When CuSc3O [Cmcm, no. 63] is calculated with GGA-PBEsol, the unit cell volume (Z = 4) is 313.2 Å³.
When Ga7InTe3Se5 [P3m1, no. 156] is calculated with PET-OMat-S+D3(BJ) (machine-learned potential), the unit cell volume is 432.5 Å³, the number of formula units Z is 1 and the volume per atom is 27.03 Å³.
When PrAlO3 [R-3c] is calculated with r2SCAN, at 300 K with vibrations, the unit cell volume (hexagonal axes, Z = 6) is 326.4 Å³.
We ran r2SCAN+rVV10 on Al4CdAs4S [R3m, no. 160] and found that its unit cell volume (hexagonal axes, 30 atoms) is 692.1 Å³ and its volume per atom is 23.07 Å³.
We ran OFR2 on InAg6SrBa [P3m1, no. 156] and found that its unit cell volume (Z = 1) is 209.5 Å³ and its volume per atom is 23.28 Å³.
When CdTiO3 [Pnma] is calculated with GGA-PBEsol, the unit cell volume (20 atoms) is 218.8 Å³.
We ran AM05 on AlCd2LiO4 [I-42m, no. 121] and found that its unit cell volume (16 atoms) is 211.9 Å³.
When BaSr2Co3O6 [C2] is calculated with r2SCAN+rVV10, the unit cell volume (24 atoms) is 370.1 Å³.
When ZrMoNiSi2 [I-4m2] is calculated with GGA-PBE, the unit cell volume (Z = 2) is 154.2 Å³.
We ran PET-OMat-S (machine-learned potential) on delta-VN and found that its unit cell volume is 70.22 Å³, its number of formula units Z is 4 and its volume per atom is 8.778 Å³.
We ran SOGGA on In5As3O3 [Pmm2, no. 25] and found that its unit cell volume is 276.3 Å³, its number of atoms in the cell is 11 and its volume per atom is 25.12 Å³.
We ran PET-MAD-S 1.6+D3(BJ) (machine-learned potential) on Mg5HgS4Te2 [R3, no. 146] and found that its unit cell volume (hexagonal axes) is 938.1 Å³ and its number of atoms in the cell is 36.
We ran rVV10 on Pb3Cd2MgO6 [Imm2, no. 44] and found that its unit cell volume (48 atoms) is 885.0 Å³.
We ran r²SCAN on Mo4TaCN4 [P3m1, no. 156] and found that its unit cell volume is 102.7 Å³, its number of atoms in the cell is 10 and its volume per atom is 10.27 Å³.
We ran LDA on SnZnLa2O6 [R-3, no. 148] and found that its unit cell volume (hexagonal axes, Z = 3) is 377.5 Å³.
We ran MACE-MPA-0+D3(BJ) (machine-learned potential) on SnAl2PbO6 [Imm2, no. 44] and found that its unit cell volume is 218.0 Å³ and its number of formula units Z is 2.